## C4H2ClN3O2 in Pna21
r²SCAN+rVV10 results
electron mass (along c): 2.6 m_e
electron mass (along a): 3.2 m_e

## aluminum(III) oxide in Pbcn, orthorhombic, Dy on the Al site (DyAl)
HSE06 results
remark: 4f levels left out
transition level above valence band (+1/0): 0.63 eV
transition level below conduction band (+1/0): 6.86 eV

## ordered Hg$_{0.5}$Zn$_{0.5}$S (010) surface in Cm, monoclinic, terminated by HgZnS$_{2}$ over HgZnS$_{2}$
r2SCAN results
surface energy: 0.35 J/m²

## HfPd$_{6}$Cu$_{2}$ in C2/m, monoclinic
r2SCAN results
resistivity times mean free path along worst axis: 21.6 ×10⁻¹⁶ Ω m²

## Ca2TaN3 in Cmc21
r2SCAN results
rms displacement at 298 K (N, a): 0.084 Å
rms displacement at 298 K (N, b): 0.081 Å
rms displacement at 298 K (N, c): 0.092 Å

## AgTe in Pnma
r²SCAN+D4 results
formation energy: -0.06 eV per atom

## ordered Sr$_{0.25}$Ca$_{0.75}$RuO$_{3}$ in Pm, monoclinic
r2SCAN results
mean Bader basin volume (Sr): 14.6 Å³
mean Bader basin volume (Ca): 11.3 Å³
mean Bader basin volume (Ru): 10.6 Å³
mean Bader basin volume (O): 11.7 Å³

## ordered Zr$_{0.5}$Ti$_{0.5}$GeO$_{4}$ in I$\bar{4}$, tetragonal
PBEsol+DMFT results
largest lasting moment of a d shell in the paramagnet: 0.009 μB
largest instantaneous moment of a d shell: 1.150 μB

## Cs$_{3}$KCu$_{3}$Ag in Pmm2, orthorhombic
PBEsol results
formation energy: 0.34 eV per atom

## In$_{3}$AsTe$_{3}$ in Cm, monoclinic
r²SCAN+rVV10 results
density: 5.68 g/cm³
energy above competing phases: 9 meV/atom
cohesive energy: 3.04 eV/atom

## BaCuAsSe3 in P21/m
r²SCAN+rVV10 results
energy above hull: 99 meV/atom
cohesive energy: 3.78 eV/atom
density: 5.72 g/cm³

## TiV$_{8}$ in C2/m, monoclinic, neutral missing vanadium atom (Va$_{V}$), site 4i at 0.33 0 0.01, V-rich
r2SCAN results
unrelaxed formation energy: 2.68 eV
change of net moment: 3.5 μB

## Ba$_{2}$YbSeO$_{6}$ in Fm$\bar{3}$m, cubic
r2SCAN results
field gradient Vzz (Ba): -1.56 ×10²¹ V/m²
field gradient's asymmetry (Ba): 0.08
quadrupole coupling size (Ba): 8.89 MHz
highest NQR line (Ba): 4.45 MHz
field gradient Vzz (Se): -0.47 ×10²¹ V/m²
field gradient's asymmetry (Se): 0.09

## ordered ScSe$_{0.8}$S$_{0.2}$ in I4/m, tetragonal, Cl on the Se site (ClSe), 1 in 12
r2SCAN results
lattice constant a: 8.581 Å
lattice constant c: 5.396 Å
mean distance from the doped site to its 6 nearest neighbours: 2.879 Å
change in volume per atom: -0.200 %

## K5AtCl4 in R-3m
r²SCAN+rVV10 shifted to the HSE06 gap results
onset of direct absorption at 1 per μm: 4.03 eV
calculated onset above band gap: 0.16 eV
onset of direct absorption at 10 per μm: 5.91 eV
direct absorption at 589 nm: 0.00 per μm
efficiency of an ideal solar cell 0.5 μm thick by direct absorption: 0.1 %

## CdSnS$_{2}$ in R$\bar{3}$m, rhombohedral, on the lattice of PbSnS2
r2SCAN results
calculated smallest direct gap: 0.741 eV

## ordered In$_{0.2}$Al$_{0.8}$P$_{0.8}$As$_{0.2}$ in R3m, rhombohedral
HSE06 results
lowest optical phonon at the zone centre (negative if imaginary): 52.27 cm⁻¹

## BaCoZn2Ga in P4/mmm
r2SCAN results
permittivity at 633 nm (ε1): 10
permittivity at 633 nm (ε2): 21

## Cs2GeCl6 in Fm-3m, interstitial Ge, in the growth that favours it most
r²SCAN+rVV10 with HSE06 band edges results
remark: further charges may be stable
formation energy with Fermi level at valence band top (charge +4): -7.42 eV
formation energy with Fermi level at valence band top (charge +3): -5.40 eV
formation energy with Fermi level at valence band top (charge +2): -3.77 eV
formation energy with Fermi level at valence band top (charge +1): -0.65 eV
formation energy with Fermi level at valence band top (charge 0): 1.41 eV

## KAu$_{3}$In$_{4}$ in P4/mmm, tetragonal, neutral missing K atom (VK)
r2SCAN results
change of the net moment by a vacancy: 0.00 μB

## α-ZnP2 in P43212
r2SCAN results
strongest infrared line: 231 cm-1
strongest infrared line's intensity: 55.6 km/mol
total infrared intensity: 222 km/mol
highest polar longitudinal frequency: 481 cm-1

## Bi2S3 in C2/m
r²SCAN shifted to the HSE06 gap+SOC results
refractive index at 589 nm (at 19° from a): 3.84
refractive index at 589 nm (at 25° from c): 4.17
refractive index at 589 nm (along b): 4.69

## c-boron monoarsenide
HSEsol results
net magnetic moment: 0.00 μB per atom

## LaNi$_{2}$In$_{5}$ in Immm, orthorhombic
r2SCAN results
quadrupole coupling size (Ni): 2.17 MHz
highest NQR line (Ni): 1.22 MHz